| Compound | Space group | System | Method | Remark | Result |
|---|---|---|---|---|---|
| monoclinic SrBiO$_3$ | - | interstitial hydrogen, host decomposition products as atomic reservoirs | r2SCAN with HSE06 band edges | further charges may be stable | formation energy E$_f$ of the defect with charge +1 for a Fermi level at the top of the valence band 0.21 eV; formation energy E$_f$ of the defect with charge -1 for a Fermi level at the top of the valence band 1.93 eV |
| BaS$_3$ | #113 | interstitial hydrogen, Δμ at the growth limit of lowest defect ΔH$_f$ | r2SCAN+rVV10 with HSE06 band edges | - | formation energy E$_f$ of the defect with charge +1 for a Fermi level at the top of the valence band 0.68 eV; formation energy E$_f$ of the defect with charge 0 for a Fermi level at the top of the valence band 1.55 eV; formation energy E$_f$ of the defect with charge -1 for a Fermi level at the top of the valence band 2.63 eV |
| zincblende CdS | #216 | cobalt at the cadmium position, Δμ at the growth limit of lowest defect ΔH$_f$ | r2SCAN with HSE06 band edges | - | formation energy E$_f$ of the defect with charge +1 for a Fermi level at the top of the valence band -0.05 eV; formation energy E$_f$ of the defect with charge 0 for a Fermi level at the top of the valence band 0.20 eV; formation energy E$_f$ of the defect with charge -1 for a Fermi level at the top of the valence band 2.79 eV |
| Cd$_4$Te$_2$SeS | #121 | nitrogen at the sulfur position, Δμ at the growth limit of lowest defect ΔH$_f$ | r2SCAN+rVV10 with HSE06 band edges | - | formation energy E$_f$ of the defect with charge 0 for a Fermi level at the top of the valence band 3.35 eV; formation energy E$_f$ of the defect with charge -1 for a Fermi level at the top of the valence band 3.43 eV |
| CuGePS | #160 | nitrogen at the sulfur position, Δμ at the growth limit of lowest defect ΔH$_f$ | r2SCAN with HSE06 band edges | - | formation energy E$_f$ of the defect with charge 0 for a Fermi level at the top of the valence band 2.57 eV; formation energy E$_f$ of the defect with charge -1 for a Fermi level at the top of the valence band 2.62 eV |
| CsAs2Se3 | Pnma | Br on Se's site, site 4c at 0.09 0.25 0.59, in the growth that favours it most | r2SCAN+rVV10 with HSE06 band edges | - | formation energy E$_f$ of the defect with charge +1 for a Fermi level at the top of the valence band -0.06 eV; formation energy E$_f$ of the defect with charge 0 for a Fermi level at the top of the valence band 1.10 eV; formation energy E$_f$ of the defect with charge -1 for a Fermi level at the top of the valence band 2.40 eV |
| Hf3ZrO8 | I-42m | Al on Hf's site, site 2a at 0 0 0, in the growth that favours it most | r2SCAN with HSE06 band edges | - | formation energy E$_f$ of the defect with charge 0 for a Fermi level at the top of the valence band 2.45 eV; formation energy E$_f$ of the defect with charge -1 for a Fermi level at the top of the valence band 3.44 eV |
| AgScS$_2$ | #164 | nitrogen at the sulfur position, Δμ at the growth limit of lowest defect ΔH$_f$ | r2SCAN with HSE06 band edges | - | formation energy E$_f$ of the defect with charge +1 for a Fermi level at the top of the valence band 3.51 eV; formation energy E$_f$ of the defect with charge 0 for a Fermi level at the top of the valence band 3.35 eV; formation energy E$_f$ of the defect with charge -1 for a Fermi level at the top of the valence band 3.36 eV |
| Rb2Bi2(SeO3)3F2 | Cm | O on F's site, in the growth that favours it most | r2SCAN with HSE06 band edges | further charges may be stable | formation energy E$_f$ of the defect with charge 0 for a Fermi level at the top of the valence band 1.16 eV; formation energy E$_f$ of the defect with charge -1 for a Fermi level at the top of the valence band 2.20 eV |
| Ag$_3$VSe$_3$S | #160 | sulfur self-interstitial, Δμ at the growth limit of lowest defect ΔH$_f$ | r2SCAN+rVV10 with HSE06 band edges | - | formation energy E$_f$ of the defect with charge -2 for a Fermi level at the top of the valence band 4.54 eV |
| La$_2$Si$_2$O$_7$ | #1 | phosphorus at the silicon position, Wyck. 1a, frac. coords. 0.46 0.87 0.05, most defect-favoring growth limit | r2SCAN with HSE06 band edges | - | formation energy E$_f$ of the defect with charge +1 for a Fermi level at the top of the valence band -3.20 eV; formation energy E$_f$ of the defect with charge -1 for a Fermi level at the top of the valence band 6.46 eV |
| SbAsSe$_3$ | #62 | tellurium at the antimony position, Δμ at the growth limit of lowest defect ΔH$_f$ | r2SCAN+rVV10 with HSE06 band edges | - | formation energy E$_f$ of the defect with charge +1 for a Fermi level at the top of the valence band -0.12 eV; formation energy E$_f$ of the defect with charge 0 for a Fermi level at the top of the valence band 0.68 eV; formation energy E$_f$ of the defect with charge -1 for a Fermi level at the top of the valence band 1.15 eV |